DFT results

At the HSE level, V2MoIr (Fm-3m) shows an electronic density of states near the Fermi level (within about 0.4 eV) of 0.830 states/eV per atom. According to r²SCAN, a pair made of substitutional aluminum on the silicon site and hydrogen at an interstitial site (Al_Si–H_i) in α-quartz silica (remark: Al_Si–H_i(-2) is lower with its parts further apart) has a metastable (-/2-) thermodynamic transition level above the valence band edge of 5.00 eV. At the r²SCAN level, KNpO2(NO3)3 (C2/c) shows a total magnetic moment per atom of 0.06 μ_B/atom. According to QSGW, tetragonal WAl2O6 (No. 136) has a QSGW direct band gap of 4.63 eV. At the HSE06+SOC level, mobile holes (h⁺) in tetragonal ULi4O5 (No. 87) shows a thermopower S with 1e+18 carriers/cm³ at 900 K of 826 μV/K, a thermopower S with 1e+19 carriers/cm³ at 900 K of 628 μV/K, a thermopower S with 1e+20 carriers/cm³ at 900 K of 430 μV/K and a thermopower S with 1e+21 carriers/cm³ at 900 K of 236 μV/K. At the r2SCAN+rVV10 level, Fm-3m Al(111) on R-3m Bi2Se3(0001) (remark: this method failed a lab check: work of separation) shows a separation work of 0.50 J/m^2. At the optPBE-vdW level, orthorhombic Co2FeMnSi2 (No. 26) (1/1 superlattice) shows a total magnetic moment per atom of 0.88 μ_B/atom. At the r²SCAN level, hexagonal GaZnSc (No. 187) shows an energy width ΔE of the hyperbolic window of 0.00 eV and an average interband ε₂ between 800 and 2500 nm of 21. At the r²SCAN level, monoclinic Pd2LaCa4 (No. 11) shows an atomic volume of 30.0 Å³/atom. According to r2SCAN+U, Y4Mo4O11 (Pbam) has a separation of the two highest valence bands in the VBM spin channel of 0.00 eV. According to r²SCAN, hexagonal In4Mg5 (No. 193) has a computed bandgap energy of 0.00 eV. According to r2SCAN+rVV10, monoclinic WRu2O7 (No. 14) has a mass density of 7.44 g/cm3, a formation energy ΔEcp relative to the most competing phases of 61 meV per atom, an E_coh of 5.79 eV/atom and a Fermi-level density of states of 0.26 per eV per atom. According to diffusion Monte Carlo on cohesion (with LDA's fixed nodes, against r2SCAN), hexagonal Al3Be6Mg2CaN9 (No. 173) has a ΔE_coh (DMC − DFT) of -0.11 eV/atom. At the r2SCAN+rVV10 level, trigonal NpHgSrBr6 (No. 149) shows an absolute value of the spin moment μS at the Np site (SOC included) of 2.88 μB and a net spin magnetisation including spin-orbit coupling of 2.88 μB per formula unit. At the r2SCAN+SOC level, holes in MgAl2Cl8 (C2/c) (remark: The holes are so heavy that they may hop rather than move in bands, which the calculation assumes) shows a (S²σ/τ)_max at T = 300 K of 5.5 ×10¹⁰ W/(m K² s), a (S²σ/τ)_max at T = 600 K of 5.4 ×10¹⁰ W/(m K² s) and a (S²σ/τ)_max at T = 900 K of 5.0 ×10¹⁰ W/(m K² s). According to r2SCAN+rVV10, Fm-3m Au(111) on Pca21 HfO2(210) (remark: this method failed a lab check: work of separation) has a separation work of 0.929 J/m^2. At the r2SCAN+rVV10 with HSE06 band edges level, L21 Co2FeAl(110)/cubic SrTiO3(110) (remark: this method failed a lab check: a barrier's change between two metals on one substrate) shows an electron Schottky barrier of 0.20 eV and a hole Schottky barrier of 3.14 eV. According to r²SCAN, orthorhombic PtRuMnV (No. 47) has a V-site Vzz of 0.91 ×10²¹ V/m², an asymmetry parameter of the electric field gradient at V of 0.68, an unsigned quadrupole coupling constant (QCC) of V of 1.14 MHz, a V NQR frequency ν_NQR (highest line) of 0.233 MHz, a Mn-site Vzz of 0.43 ×10²¹ V/m² and an asymmetry parameter of the electric field gradient at Mn of 0.57. According to r2SCAN+U+rVV10, monoclinic Fe2HgCl6 (No. 14) has a formation energy per atom of -0.94 eV/atom. At the r²SCAN level, ZnGeN2 (I-42d) (at 600 K) shows an ω at 50% κph accumulation (100 nm grains) of 108 1/cm and an ω at 90% κph accumulation (100 nm grains) of 229 1/cm. At the r²SCAN level, monoclinic ordered Hf0.75Zr0.25Si (No. 6) shows an interband part of Im ε(ω) at a photon energy of 0.5 eV of 62, an interband part of Im ε(ω) at a photon energy of 0.75 eV of 49, an interband part of Im ε(ω) at a photon energy of 1 eV of 39, an interband part of Im ε(ω) at a photon energy of 1.25 eV of 32, an interband part of Im ε(ω) at a photon energy of 1.5 eV of 26 and an interband part of Im ε(ω) at a photon energy of 2 eV of 19. At the r2SCAN+rVV10 level, a tetragonal Ba4Sb2O(001)/tetragonal Si3Ge(110) [diamond structure (100)] junction shows a minimum interfacial distance of 2.57 Å and a dipole-induced potential shift at the interface of -2.05 eV. At the r2SCAN+U level, orthorhombic ZrNiO3 (No. 62) shows an atomic volume of 10.5 Å³/atom. According to r²SCAN, Sc11Co4Al9 (Cmmm) has a density of states at the Fermi energy of 0.45 per eV per atom. At the r2SCAN+rVV10 level, triclinic C10H19N2O5P (No. 2) shows an energy above the convex hull of 175 meV per atom, an E_coh of 4.48 eV/atom and a mass density of 1.52 g/cm3. At the HSE level, rhombohedral PuCsS2 (No. 166) shows a computed minimum vertical gap between the valence and conduction bands of 2.16 eV. At the r²SCAN level, monoclinic SnAg2TeO6 (No. 12) shows a formation energy per atom of -0.96 eV/atom. At the r2SCAN and r2SCAN+rVV10 level, hexagonal LiTcO4·3H2O (No. 186) shows a clamped-ion dielectric permittivity ε(∞) of 2.76, an ε_ionic of 2.70, an optical refractive index of 1.66, a birefringence Δn of 0.069, a sub-bandgap reflectance of 0.062 and an electronic polarizability αe of 12.3 Å³ per formula unit. According to HSE, substitutional nitrogen on the oxygen site (NO) (site 1 of 4) in monoclinic ZnCuP2O7 (No. 5) (on 1 of 28 sublattice sites) (remark: doubtful) has a computed width of the largest electronic gap close to EF of 2.030 eV. According to r2SCAN+rVV10 with HSE06 band edges, substitutional bromine on the selenium site (BrSe) in 2H-molybdenum diselenide (remark: The perfect crystal gains by a distortion that a defect or a carrier set off in another calculation, so it is probably unstable at 0 K, and these numbers are for the undistorted form) has an emission FWHM at 300 K for hole capture in charge state 0 of 0.19 eV. According to r2SCAN+rVV10, NH4NiMoSe4 (P1) has a total magnetic moment per atom of 0.00 μ_B/atom. According to r2SCAN+rVV10, C16H13ClO3 (P-1) has a mean atoms-in-molecules (AIM) basin volume for C of 9.7 Å3, a mean atoms-in-molecules (AIM) basin volume for H of 6.4 Å3, a mean atoms-in-molecules (AIM) basin volume for O of 15.2 Å3 and a mean atoms-in-molecules (AIM) basin volume for Cl of 31.2 Å3.